DFT results

[r2SCAN+rVV10] NpNa2Cs2S4 [C2/m]: splitting between the top valence band and the next same-spin band = 0.05 eV
[r²SCAN] WNb2ZrN4 [P3m1]: volume = 10.8 Å^3/atom